r2SCANh, of the electrons alone, at long wavelengths run on SrMg3SnN4 (Cm) finished: birefringence Δn = 0.017, refractive index (RI) = 2.306
r2SCAN, of the electrons alone, at long wavelengths run on LiCaPO4 (P63, hexagonal) finished: birefringence Δn = 0.010, refractive index (RI) = 1.634